Calculated properties

Q: What does r2SCAN give for Mg8IrAg2 (space group Immm)?
A: The R(450 nm) is 66 %, the R(550 nm) is 59 %, the R(633 nm) is 58 % and the R(650 nm) is 60 %.

Task: estimate the r2SCAN result for GaPdSm (space group Pnma, no. 62).
Answer: real part of the relative permittivity at 633 nm -4.6 and imaginary part of the dielectric function at 633 nm 14

Task: estimate the r2SCAN result for the (001) surface of Ti2Co2Ir2GaAl (space group P-4m2) (ending in half a plane of TiGa over CoIr).
Answer: sphere-integrated magnetic moment of the topmost cobalt atoms 1.58 μB

Task: estimate the PBEsol result for Li-site Bi in FeLa2LiO6 (space group R-3, no. 148) (1 in 4) (remark: not the ground state; doubtful).
Answer: calculated largest spacing between adjacent energy levels near the Fermi level 0.259 eV